Calculated properties

r2SCAN gives RhFe4W (F-43m) a field gradient Vzz (W) of 0.00 ×10²¹ V/m², a field gradient Vzz (Fe) of -5.09 ×10²¹ V/m², a field gradient's asymmetry (Fe) of 0.00 and a field gradient Vzz (Rh) of 0.00 ×10²¹ V/m².

r²SCAN+rVV10 predicts that CdAc6Si2S14 (P3) has a field gradient Vzz (Cd) of 1.21 ×10²¹ V/m² and a field gradient's asymmetry (Cd) of 0.00.